DFT results

MgMn4Si8O22 in P1, #1 by r2SCAN+U => average electron effective mass 16.00 mₑ
K2YUTe4 in P2/m, #10 by r2SCAN+rVV10 => average electron effective mass 0.48 mₑ
Mg3Ga2S6 in R3 by r2SCAN meta-GGA => average electron effective mass 0.40 mₑ
Na3MnIn3Br8 in R-3m, #166 by r2SCAN+U+rVV10 => average electron effective mass 0.62 mₑ
SrZnO2 in P3121 by r2SCAN meta-GGA => average electron effective mass 0.39 mₑ
CsRbCa2As2 in P4mm, #99 by r2SCAN+rVV10 => average electron effective mass 0.27 mₑ
C3H3IO2 in Cmce, at 1.5 GPa by HSE06+D3(BJ) => average electron effective mass 1.63 mₑ
C10H8BrNO2 in P-1, #2 by r2SCAN+rVV10 => average electron effective mass 4.80 mₑ
Sr3V2H2O5 in Immm by r2SCAN meta-GGA => average electron effective mass 1.70 mₑ
Bi2In4S9 in P-3c1, #165 by r2SCAN meta-GGA => average electron effective mass 0.72 mₑ
Rb2LiIrO6 in Fm-3m, #225 by r2SCAN meta-GGA => average electron effective mass 0.89 mₑ
Ga4As3F3 in Cm by WC => average electron effective mass 0.07 mₑ
Sr2CuAg3Te4 in C222, #21 by revTPSS => average electron effective mass 0.24 mₑ
CsNpBr6 in R-3m, #166 by r2SCAN+rVV10 => average electron effective mass 3.50 mₑ
Na2V3O5(PO4)2 in Pccn by r2SCAN+U => average electron effective mass 12.00 mₑ
Li2LaPrO2Te2 in P4mm by r2SCAN meta-GGA => average electron effective mass 1.10 mₑ
La5AuS8 in I-4, #82 by DFT (PBEsol) => average electron effective mass 0.80 mₑ
RbNaCdSnCl6 in R3, #146 by AM05 => average electron effective mass 0.52 mₑ
KAu2P in I-42d, #122 by vdW-DF-C09 => average electron effective mass 0.16 mₑ
YAg2ScSe4 in P2/m by r2SCAN meta-GGA => average electron effective mass 1.30 mₑ
TlPbTmCl6 in P-31c by r2SCAN+rVV10 => average electron effective mass 1.50 mₑ
Sr2La2MgMnO8 in C2/m, #12 by r2SCAN+U => average electron effective mass 0.73 mₑ
TlBi3F10 in Fm-3m, #225 by r2SCAN meta-GGA => average electron effective mass 0.97 mₑ
C14H14O4 in P21 by r2SCAN+rVV10 => average electron effective mass 13.00 mₑ
PbHg3SeTe3 in R3m by HSE06 hybrid DFT (remark: doubtful: the gap is so narrow that the bands may be inverted) => average electron effective mass 0.10 mₑ
CsSrNbSe4 in P2_1/m, #11 by r2SCAN+rVV10 => average electron effective mass 1.40 mₑ
CsPbCl5 in Immm, #71 by r2SCAN+rVV10 => average electron effective mass 1.20 mₑ
RaCaFe4O8 in P-31m, #162 by r2SCAN+U => average electron effective mass 24.00 mₑ
SrAg2SiS4 in I222, #23 by MVS => average electron effective mass 0.33 mₑ
PbTiAs2O8 in C2/m, #12, +4.5% biaxial (010) strain at constant perpendicular cell length by DFT (PBEsol) (remark: doubtful) => average electron effective mass 1.14 mₑ
Rb2ReO2F4 in Cmc2_1, #36 by r2SCAN meta-GGA => average electron effective mass 21.00 mₑ
Bi2TeO6 in Aea2, #41, (001) biaxial strain, ε = +1.5% by DFT (PBEsol) => average electron effective mass 0.46 mₑ